First-principles data

Formula	Symmetry	System	Method	Remark	Result	experiment
monoclinic RbAcSiO4	P21/m, No. 11	-	r²SCAN	-	electric field gradient V_zz at Si -1.94 ×10²¹ V/m²; η_Q(Si) 0.40	-
rhombohedral cesium cerium sulfide (CsCeS2)	R-3m, No. 166	(11-20) surface, 4.2 Å thin film	HSE06	-	calculated VBM–CBM gap 2.84 eV	-
triclinic copper zirconium fluoride (CuZrF6)	P-1, No. 2	-	r²SCAN	-	absolute value of the nuclear quadrupole coupling constant of zirconium 35.0 MHz; Zr NQR frequency ν_NQR (highest line) 10.5 MHz	-
rhombohedral barium tin fluoride (BaSnF6)	R-3, No. 148	-	r²SCAN	-	calculated lowest direct bandgap 6.38 eV; calculated electronic band gap E_g with SOC included 6.39 eV	-
β-GaS	P63/mmc, No. 194	vacant sulfur site, defect formation energy minimized over growth conditions	r2SCAN+rVV10 with HSE06 band edges	further charges may be stable	defect formation energy at the valence band maximum (q = 0) 1.60 eV; defect formation energy at the valence band maximum (q = -1) 3.29 eV; defect formation energy at the valence band maximum (q = -2) 5.44 eV	-
tetragonal tantalum tungsten silicide (Ta2WSi2)	P4/mbm, No. 127	-	r²SCAN	-	calculated VBM–CBM gap 0.00 eV	-
orthorhombic Pd4GeSb(001) surface	Pnma, No. 62	-	r²SCAN	-	electron work function 4.66 eV	-
SrRhSn4	Cmcm	-	r²SCAN	-	g(E_F) 0.41 per eV per atom	-
tetragonal Fe5BGe2	I4/mcm, No. 140	biaxially strained by +2% in the (100) plane	PBEsol+DMFT	-	largest lasting magnetic moment of any d shell in the paramagnetic regime 1.381 μB; largest instantaneous d-shell magnetic moment 2.117 μB; quasiparticle mass enhancement factor m*/m_b 2.603	-
MgV2Rh3	P4/mmm	-	GGA-PBEsol	-	stiffness matrix element C13 144.8 GPa; stiffness matrix element C33 238.4 GPa; stiffness matrix element C44 100.5 GPa; max. atomic spin moment m_s 0.096 μB; isotropically averaged Drude plasma energy 5.026 eV; free-carrier plasma energy in the ab plane 5.394 eV	-
monoclinic rubidium scandium protactinium sulfide (Rb2ScPaS4)	P2/m, No. 10	-	r2SCAN+rVV10	-	electronic density of states N(E_F) with SO coupling 0.45 per eV per atom	-
rhombohedral WPd2Cu intermetallic	R3m, No. 160	-	r²SCAN	-	g(E_F) 0.80 per eV per atom	-
monoclinic C3H6Br2Cu2N6	P21/m, No. 11	-	r2SCAN+rVV10 shifted to the HSE06 gap	-	threshold energy for direct absorption of 1 per micrometer 4.41 eV; calculated absorption onset relative to the band gap 0.34 eV; threshold energy for direct absorption of 10 per micrometer 4.78 eV; direct-transition absorption coefficient α(589 nm) 0.00 per μm; ideal PCE at 0.5 μm absorber thickness (direct transitions only) 0.0 %	-
delafossite CuGaO2	-	conduction-band electrons	HSE06 + SOC	-	Seebeck coefficient (1e+18 cm⁻³ doping, 600 K) -488 μV/K; Seebeck coefficient (1e+19 cm⁻³ doping, 600 K) -293 μV/K; Seebeck coefficient (1e+20 cm⁻³ doping, 600 K) -120 μV/K	-
rhombohedral zinc indium sulfide (Zn2In2S5)	R3m, No. 160	geometry: r2SCAN-rVV10	B3LYP	-	calculated VBM–CBM gap 1.11 eV	band gap = 2.62 eV (IIIa, 300 K, direct, E perpendicular to c, reflection)
trigonal KCuMgSnS4	P31, No. 144	nickel substitutional on copper	r2SCAN, against HSE06's band edges	-	depth of the donor charge transition level from the CBM 1.23 eV; acceptor transition level relative to the valence band maximum 2.25 eV; ionization energy of the deepest defect level, measured from the nearer band edge 1.07 eV; peak position of the acceptor luminescence band 0.95 eV; classical carrier capture barrier ΔE_b 0.82 eV	-